Computed values

We ran r2SCAN on BaRhIn (C2/m) and found that its bulk modulus is 36 GPa.

When AgBC4N4 (P-43m) is calculated with r2SCAN, the shear modulus (Hill average) is 2.58 GPa, the Young's modulus (Hill average) is 7.56 GPa, the elastic constant C11 is 38.19 GPa, the elastic constant C12 is 35.86 GPa, the elastic constant C44 is 4.35 GPa and the Poisson's ratio (Hill average) is 0.466.

When P on N's site in beta-Si3N4 (P63/m) (site 6h at 0.33 0.3 0.25) is calculated with r2SCAN with HSE06 band edges (remark: further charges may be stable), the unpaired electrons (charge +2) is 0.00, the unpaired electrons (charge +1) is 1, the unpaired electrons (charge 0) is 0.00 and the unpaired electrons (charge -2) is 0.00.

When GaLaBaSe4 (P21/m, monoclinic) is calculated with r2SCAN+rVV10, the hole mass (along b) is 0.21 m_e, the hole mass (at 9° from a) is 2.3 m_e and the hole mass (at 9° from the normal to the ab plane) is 3.5 m_e.

We ran PBEsol on PtNiCo6Fe6 (Amm2, orthorhombic) (remark: doubtful: the cell and its end members may not have kept one structure) and found that its energy of mixing from Fe3Co3Ni and Fe3Co3Pt in the I4mm structure is -5.463 meV/atom.

When Re3Se4Br (P21/c, monoclinic) is calculated with r2SCAN shifted to the HSE06 gap, the theoretical onset above band gap is 0.14 eV, the onset of direct absorption at 10 per μm is 2.38 eV, the direct absorption at 589 nm is 0.00 per μm and the efficiency of an ideal solar cell 0.5 μm thick by direct absorption is 15.3 %.

We ran r2SCAN+rVV10 on SnCe2Rb3S6 (C2/m, monoclinic) and found that its elastic constant (C44) is 25.0 GPa, its elastic constant (C55) is 25.0 GPa, its elastic constant (C66) is 26.5 GPa, its elastic constant (C15) is -10.4 GPa, its elastic constant (C25) is 10.8 GPa and its elastic constant (C35) is 0.6 GPa.

When C9H6O2 (P-1) is calculated with r2SCAN+rVV10, the bulk modulus is 14 GPa.

We ran AM05 on CuAuSr2 (Fm-3m, cubic) and found that its lowest optical phonon at the zone centre (negative if imaginary) is 54.66 cm⁻¹.

When a β-cristobalite-type germanium oxide(1 1 0) slab (I-42d, tetragonal) (9.0 Å film) is calculated with PBEsol, the surface ionization energy is 8.1 eV.

We ran r2SCAN on Ni2FeTe4 (C2/m, monoclinic) and found that its net moment is 0.2 μB per atom.

When MnNi5O6 (C2/m, monoclinic) is calculated with r2SCAN+U, the shear modulus is 100 GPa and the Young's modulus is 256 GPa.

We ran HSE06+SOC on electrons in Ba2CaS3 (P-3m1) and found that its highest power factor over relaxation time (300 K) is 10 ×10¹⁰ W/(m K² s), its highest power factor over relaxation time (600 K) is 29 ×10¹⁰ W/(m K² s) and its highest power factor over relaxation time (900 K) is 50 ×10¹⁰ W/(m K² s).

When Ba2BiFeO5 (Cmc21) is calculated with HSE06, the theoretical least direct gap is 3.49 eV and the theoretical band gap with spin-orbit coupling is 3.28 eV.

We ran PBEsol+DMFT on Au5Pd (Cmmm, orthorhombic) and found that its largest lasting moment of a d shell in the paramagnet is 0.017 μB, its largest instantaneous moment of a d shell is 0.615 μB and its mass enhancement of the quasiparticles is 1.008.

We ran r2SCAN on IrAs3 (Im-3) and found that its shear modulus is 97.3 GPa, its Young's modulus is 238 GPa, its Poisson ratio is 0.22, its density is 8.97 g/cm³, its hydrostatic bulk modulus is 143 GPa and its universal anisotropy index is 0.03. Experimentally, it has a density of 9.12 g/cm³ (skutterudite) and a bulk modulus of 150 GPa (skutterudite).

When MnMgBaTe3 (Cmcm, orthorhombic) (at 300 K) is calculated with r2SCAN+rVV10, the cubic forces at classical thermal displacements percent of harmonic is 22, the four phonon percent of heat carrying phonons scattering is 11 and the tunnelling percent of conductivity is 12.

When InNiRhHg (F-43m, cubic) is calculated with HSE06, the energy of formation is -0.2 eV per atom.

We ran r2SCAN+rVV10 on V2O11Se2 (C2/c, monoclinic) and found that its net moment is 0.0 μB per atom.

We ran r2SCAN+rVV10 on ZrMnSe3 (P21/m, monoclinic) and found that its largest atomic moment is 4.29 μB, its magnetisation is 0.00 T and its lead of parallel spins over the best other order is -158 meV per magnetic atom.

We ran r2SCAN on Nb3CuRbCl9 (P-1, triclinic) and found that its distance to the next valence band is 0.01 eV.

We ran PBEsol on La2Cu2O5 (P42/m) and found that its density of states within about 0.4 eV of the Fermi level is 0.376 states/eV per atom.

We ran r2SCAN on Tl2Nb3Se6 (R32) and found that its elongation of the equilibrium shape is 1, its flatness of the equilibrium shape is 4.68, its share of the equilibrium shape on its main form of face is 70 %, its mean surface energy of the equilibrium shape is 0.28 J/m², its formation energy of a 5 nm particle is -0.853 eV per atom and its sphericity of the equilibrium shape is 0.63.

When AcYSe3 (Cmcm, orthorhombic) is calculated with DD-r2SCANH with spin-orbit coupling, the theoretical band gap is 1.7 eV.

When CuKTeBr6 (C2, monoclinic) is calculated with r2SCAN+rVV10, the distance to the next valence band is 0.03 eV.

When VCrSr2O6 (Fm-3m, cubic) is calculated with r2SCAN+U, the energy of formation is -2.9 eV per atom.

When phosphorus substituting for silicon (PSi) in wurtz-stannite CdCu2SiS4 (in the growth that favours it most) is calculated with r2SCAN with HSE06 band edges (remark: further charges may be stable), the formation energy with Fermi level at valence band top (charge +1) is -0.21 eV, the formation energy with Fermi level at valence band top (charge 0) is 1.52 eV and the formation energy with Fermi level at valence band top (charge -1) is 3.17 eV.

We ran MS2 on Al5CoIr4 (P4/mmm, tetragonal) (+2.4% biaxial strain in the (001) plane, other dimensions held) and found that its density of states within about 0.2 eV of the Fermi level is 0.199 states/eV per atom, its spin polarisation near the Fermi level is 24.39 % and its largest spin moment on one atom is 0.863 μB.

We ran HSE06 on Pu3LiRb4O12 (Fmm2, orthorhombic) and found that its theoretical band gap is 2.3 eV.

When interstitial C in 6H-SiC (P63mc) is calculated with r2SCAN with HSE06 band edges, the emission width at 300 K (electron capture at charge +2) is 0.52 eV.

When CuKIF (P3m1, trigonal) is calculated with r2SCAN+rVV10, the theoretical least direct gap with spin-orbit coupling is 1.92 eV.

We ran r2SCAN on Zr4MoIn3 (P4/mmm) and found that its interband ε2 (3 eV) is 20 and its interband ε2 (5 eV) is 9.7.